[r²SCAN+U+rVV10] Rb3LiCo2Br8 (P-3m1): net moment per formula unit = 0.00 μB
[DFT (r2SCAN)] ullmannite-type BiIrSe: net moment per formula unit = 0.00 μB
[hybrid DFT (HSE06)] Pt5Ni4 (C2/m): net moment per formula unit = 6.36 μB
[hybrid DFT (HSE06)] LiNbO3-type LiUO3 (remark: other calculations of this phase find no net moment): net moment per formula unit = 1.0 μB
[rev-vdW-DF2] C2Cl4F2 (#12): net moment per formula unit = 0.00 μB
[r²SCAN+U+rVV10] Ti2I3Br (#31): net moment per formula unit = 0.00 μB
[DFT (r2SCAN)] La2Hg2O2Te3 (#119): net moment per formula unit = 0.00 μB
[DFT (r2SCAN)] NbCo4B2 (#65): net moment per formula unit = 5.68 μB
[r²SCAN+rVV10] lithium calcium hexafluoroaluminate (LiCAF): net moment per formula unit = 0.00 μB
[DFT (r2SCAN)] La4RhH12 (#229): net moment per formula unit = 0.00 μB
[DFT (PBE)] SrMgO2 (#194): net moment per formula unit = 0.00 μB
[DFT (PBEsol)] MnPt3Ni4 (P4/mmm) (remark: not the ground state): net moment per formula unit = 6.58 μB
[DFT (r2SCAN)] K3Y2TiS6 (#12): net moment per formula unit = 0.00 μB
[HSE06+D3] cubic pyrochlore Cd2Re2O7: net moment per formula unit = 4.00 μB
[DFT (r2SCAN)] Ba5In4Te4S7 (#44): net moment per formula unit = 0.00 μB
[DFT (r2SCAN)] ThFeB4 (#123): net moment per formula unit = 0.00 μB
[DFT (r2SCAN)] Ru2Ir4CoCu (C222) (remark: another spin order may be lower): net moment per formula unit = 2.74 μB
[DFT (r2SCAN)] wurtz-stannite Cu2FeSiS4: net moment per formula unit = 0.00 μB
[DFT (r2SCAN)] TaNb7O20 (#71): net moment per formula unit = 0.00 μB
[r²SCAN+U] NiIrO4 (#13): net moment per formula unit = 0.00 μB
[hybrid DFT (HSE06)] AgBiP2S6 (#146): net moment per formula unit = 0.00 μB
[DFT (LDA)] In2HfMnSi2 (#164) (remark: another spin order may be lower): net moment per formula unit = 2.85 μB
[DFT (r2SCAN)] GdLuCu2O2S2 (#99): net moment per formula unit = 0.00 μB
[DFT (r2SCAN)] Ba3CrSe5 (#193): net moment per formula unit = 0.00 μB
[DFT (r2SCAN)] MoCr2 (#227): net moment per formula unit = 0.00 μB
[DFT (r2SCAN)] Ta2MoPd9 (#123) (remark: another spin order may be lower): net moment per formula unit = 4.12 μB
[r²SCAN+rVV10] NiSCl (#59): net moment per formula unit = 0.00 μB
[DFT (r2SCAN)] Sr3LaScN4 (#99): net moment per formula unit = 0.00 μB
[PBEsol+SOC] FeCo (R-3m): net moment per formula unit = 3.88 μB
[r²SCAN+U] Nd2MnMoO6 (#14) (remark: 4f moments left out): net moment per formula unit = 0.00 μB
[DFT (PBEsol)] Co3RuNi4 (#123) (remark: another spin order may be lower): net moment per formula unit = 7.50 μB
[PBE+U] Cs3MnF6 (#2) (remark: another spin order may be lower): net moment per formula unit = 4.0 μB